[G0W0 from r²SCAN, with r²SCAN's spin-orbit correction] ScGaO3 [P63cm], wavelength: 193, thickness: 2000, diameter: 50, bias: 3, gap: G0W0, bands: semilocal: calculated band gap in the photodiode = 5.52 eV
[HSE06, with r²SCAN's spin-orbit correction] HgZnBr4 [R-3m], wavelength: 355, thickness: 2000, diameter: 50, bias: 3, gap: HSE06, bands: semilocal: calculated band gap in the photodiode = 2.96 eV
[HSE06, with r²SCAN's spin-orbit correction] Ba3Lu4O9 [R3], wavelength: 355, thickness: 2000, diameter: 50, bias: 3, gap: HSE06, bands: hse06: calculated band gap in the photodiode = 4.82 eV